Simulation summary

According to HSE06, a (20-1)-oriented surface of monoclinic nickel diphosphide (outermost layer P, subsurface Ni, from the bulk band edges) has a surface EA of 4.5 eV.

At the r²SCAN level, the (110) surface of Cs3MgH5 in I4/mcm (ending in Cs over 2 H, from the bulk band edges) shows a surface EA of 0.2 eV.

According to PBEsol, a (101)-oriented surface of LaInOSe2 in P4/nmm (thickness t = 7.8 Å) has a surface EA of 2.8 eV.

According to r2SCAN+rVV10, a (130)-oriented surface of Rb2MnTe2 in Ibam (outermost layer Rb, subsurface a half-occupied layer of Te and RbTe, from the bulk band edges) has a surface EA of 0.8 eV.